* UPdSn (space group P63/mmc): optB86b-vdW volume 20.3 Å³/atom
* Nb₂SrKO₆F (space group Immm, #71): r2SCAN elastic constant (C11) 216 GPa, elastic constant (C12) 42.0 GPa, elastic constant (C13) 42.0 GPa, elastic constant (C22) 228 GPa, elastic constant (C23) 47.1 GPa, elastic constant (C33) 74.7 GPa
* Nb₄B₃C₂ (space group Cmcm, #63): r2SCAN (remark: without LO-TO splitting) highest zone-center phonon frequency 776 cm-1
* YbCaAsCl (space group R3m, #160): HSE06 computed band gap 1.26 eV
* LaCuSnS3 (space group P21/m): r2SCAN mean electron effective mass 0.80 m_e
* Au₂ZnO₄ (space group I4₁/a, #88), holes: HSE06 + SOC Seebeck coefficient at 300 K (doping 1e+18 per cm³) 693 μV/K, Seebeck coefficient at 300 K (doping 1e+19 per cm³) 496 μV/K, Seebeck coefficient at 300 K (doping 1e+20 per cm³) 305 μV/K, Seebeck coefficient at 300 K (doping 1e+21 per cm³) 124 μV/K
* Ga₄Pd₂Sc₃ (space group P-6, #174): PBEsol formation energy -0.83 eV/atom
* Al₄CuNi₁₅ (space group P4/mmm, #123): r2SCAN + SOC spin magnetisation 0.30 T
* GaNi₂SbO₆ (space group R3, #146): r2SCAN+U gap slope with pressure 27.5 meV/GPa, computed gap slope with log volume -5.57 eV, computed least direct gap slope with log volume -5.66 eV, log moment slope with log volume 0.07, hydrostatic bulk modulus 202 GPa
* In₄Rh₄Y₃ (space group Immm, #71): r2SCAN permittivity at 633 nm (ε1) -4.5, permittivity at 633 nm (ε2) 21
* Lu₄Ca₃O₉ (space group R3, #146): r2SCAN shear modulus 54.2 GPa, Young's modulus 143 GPa, Poisson ratio 0.32, density 6.96 g/cm³, hydrostatic bulk modulus 134 GPa, universal anisotropy index 0.89
* F-43m ZnTe(110) on P42/mnm MgH2(110): r2SCAN+rVV10 with HSE06 band edges valence offset (film less substrate) 2.49 eV, conduction offset (film less substrate) -0.351 eV
* C₁₄H₂₆MnO₂₀S₂ (space group P-1, #2): r2SCAN+U+rVV10 distance to the next valence band of its spin 0.11 eV, distance to the valence top of the other spin 0.32 eV
* CBi2 (space group P-3): r2SCAN+rVV10 computed band gap 0.00 eV
* Co₂B (space group I4/mcm, #140): HSE12s (remark: doubtful: it relaxed to a cell whose proportions differ from the given one's by over 8%) net magnetic moment 1.26 μB/atom; vs expt.: saturation moment per atom = 0.507 μB (Al2Cu type, bulk magnetic measurements)
* Ag₅Pd₆Te (space group Immm, #71): r2SCAN nearest neighbours (Pd–Te) 2.65 Å, nearest neighbours (Pd–Ag) 2.71 Å
* Ba3Pt4Zn2In2 (space group P-3m1): r2SCAN mean Bader charge (Ba) 1.29 e, mean Bader charge (Pt) -1.33 e, mean Bader charge (Zn) 0.09 e, mean Bader charge (In) 0.64 e
* SrGeIrO6 (space group P-31c), at 300 K: r2SCAN median speed (heat carriers along the worst direction) 1.9 km/s, median lifetime (heat carriers along the worst direction) 15 ps
* SnAl₂Fe₃ (space group P-3m1, #164): LDA elastic constant C13 114.3 GPa, elastic constant C33 370.4 GPa, elastic constant C44 100.5 GPa, largest spin moment on one atom 0.395 μB, magnetocrystalline anisotropy (positive for an easy axis) 0.001 meV/atom, magnetocrystalline anisotropy per volume (positive for an easy axis) 0.010 MJ/m³
* SrPtO3 (space group Cmcm): r2SCAN mean on site force constant (Sr) 148 N/m, mean on site force constant (Pt) 590 N/m, mean on site force constant (O) 213 N/m
* amorphous Hf₂₇.₉Ta₃Si₂O₆₇.₂: r2SCAN+rVV10 (remark: a learned potential made the glass) density 9.06 g/cm³
* PuMn₂Ba₃O₉ (space group P-3m1, #164): r2SCAN+U states at the Fermi level 0.027 per eV per atom
* Zn₃Cu₇Ca₂ (space group P2/m, #10): r2SCAN colour CIELAB (L*) 89, colour CIELAB (a*) 1, colour CIELAB (b*) 14, colour CIELAB (C*) 14
* C6H5CuN4O2S (space group P21/c): r2SCAN+rVV10 bulk over shear modulus 2.31, longitudinal sound speed 3.81 km/s, transverse sound speed 2.00 km/s, mean sound speed 2.24 km/s, Debye temperature 302 K, minimum lattice thermal conductivity 0.89 W/(m K)
* ordered Ta₀.₆₂₅Nb₀.₃₇₅ (space group P4/mmm, #123): r2SCAN formation energy 0.00 eV/atom
* CrCaP₂O₇ (space group P2₁/c, #14): r2SCAN+U net magnetic moment 0.00 μB/atom
* amorphous Si₂₇.₉Zr₄La₁.₇O₆₆.₄: r2SCAN+rVV10 (remark: a learned potential made the glass) mean Born charge (La) 3.86 e, mean Born charge (O) -1.75 e, mean Born charge (Si) 3.31 e, mean Born charge (Zr) 4.29 e
* NdCdTl (space group P63/mmc): r2SCAN colour CIELAB (L*) 76, colour CIELAB (a*) 0.00, colour CIELAB (b*) 0.00, colour CIELAB (C*) 0.00
* RhInO₃ perovskite: r2SCAN + SOC (remark: The undoped crystal's own electrons and holes change the coefficient by 10 μV/K or more up to 10¹⁹ per cm³ at 900 K, and the second set's often at heavier doping and lower temperature too. Those values, of which some even have their sign reversed, hang on the gap, and on giving electrons and holes the same relaxation time. r2SCAN usually makes a gap too narrow. HSE06 gives these bands a gap of 2.17 eV) undoped Seebeck coefficient (600 K) -346 μV/K, undoped Seebeck coefficient (900 K) -246 μV/K
* CoVTi (space group Cmcm, #63): r2SCAN shear modulus 78.7 GPa, Young's modulus 204 GPa, Poisson ratio 0.30, density 6.56 g/cm³, hydrostatic bulk modulus 170 GPa, universal anisotropy index 0.08
* ordered Mg₀.₅Cd₀.₅S (space group R3m, #160): r2SCAN mean longitudinal polar phonon 42 meV
* Ba2PdZn6Ga (space group R-3m): r2SCAN field gradient Vzz (Ga) 3.19 ×10²¹ V/m², field gradient's asymmetry (Ga) 0.00, quadrupole coupling size (Ga) 13.2 MHz, highest NQR line (Ga) 6.59 MHz